formula; symmetry; system; method; surface formation energy [J m-2]
YMgInTe3; Cmcm; (130) surface, ending in Mg over In; r²SCAN+rVV10; 0.4